Computed values

Q: What does PET-MAD-S 1.6 (machine-learned potential) give for PtRh2Cd [Cmmm]?
A: The V/N is 15.2 Å³/atom.

Q: What does DFT-r2SCAN give for Y2CuZn3Ga4 [P-4m2]?
A: The real part of the relative permittivity at 633 nm is -1.2 and the optical dielectric constant (imaginary part, 633 nm) is 22.

Task: estimate the DFT-r2SCAN result for MnThSe3 [Cmcm].
Answer: size of the Th NMR quadrupolar coupling C_Q 1302 MHz and frequency of the uppermost Th NQR line 373 MHz

Task: estimate the rVV10 result for Au2Ga2Se3Te [R3m].
Answer: calculated electronic band gap 0.00 eV

Task: estimate the DFT-r2SCAN result for RbCoTiS3 [P21/m].
Answer: occupation n_4p per Rb atom 6.0, centre of gravity of the occupied Rb 4p states with respect to the top of the valence band -11.73 eV, occupation n_3d per Co atom 7.6, centre of gravity of the occupied Co 3d states with respect to the top of the valence band -2.49 eV, occupation n_3d per Ti atom 2.7 and centre of gravity of the occupied Ti 3d states with respect to the top of the valence band -3.11 eV

Q: What does DFT-r2SCAN give for Ti4ZnC2Bi [P-6m2]?
A: The occupation n_3d per Ti atom is 2.9, the band center ε_3d − E_F of occupied Ti states is -2.33 eV, the occupation n_3d per Zn atom is 10, the band center ε_3d − E_F of occupied Zn states is -6.75 eV, the occupation n_2p per C atom is 3.4 and the band center ε_2p − E_F of occupied C states is -3.60 eV.

Task: estimate the DFT-r2SCAN result for the (001) surface of YScN2 [I41/amd] (11.6 Å film).
Answer: specific surface energy 1.17 J m-2

Q: What does MGGAC give for ZrAu5Ag2 [I4/mmm]?
A: The 589 nm reflectivity is 58.38 %, the RI at 589 nm is 2.946, the optical constant k at λ = 589 nm is 3.569, the RI at 193 nm is 1.194 and the optical constant k at λ = 193 nm is 1.714.

Task: estimate the r2SCAN+rVV10 result for BaIn2PaBr8 [P2/m].
Answer: energy above the ground-state hull 74 meV/atom, cohesive energy per atom 3.71 eV per atom, crystallographic density D_x 4.67 g cm⁻³ and formation energy with SOC -1.520 eV per atom

Q: What does HSE06 + SOC give for Y3WB7 [Cmcm]?
A: The thermopower S (undoped, c direction, 300 K) is -32 μV K⁻¹, the thermopower S (undoped, c direction, 600 K) is -16 μV K⁻¹ and the thermopower S (undoped, c direction, 900 K) is -6 μV K⁻¹.

Task: estimate the DFT-r2SCAN result for Hf3Cu4Si2 [P-62m].
Answer: average phonon frequency of the Hf atoms 122 1/cm, average phonon frequency of the Cu atoms 173 1/cm and average phonon frequency of the Si atoms 340 1/cm

Q: What does r2SCAN+rVV10 give for CuSbS3 [R-3]?
A: The 1D u_rms(Cu) at 0 K is 0.050 Å, the 1D u_rms(Sb) at 0 K is 0.037 Å and the 1D u_rms(S) at 0 K is 0.051 Å.